Calculated properties

Q: What does rSCAN give for tau-manganese aluminum?
A: The conventional cell volume (2 atoms) is 26.73 Å³.

Task: estimate the DFT (r2SCAN) result for LaHfPd₂ (space group R3̄m).
Answer: conventional cell volume (hexagonal axes) 275.6 Å³, number of formula units Z 3 and volume per atom 22.97 Å³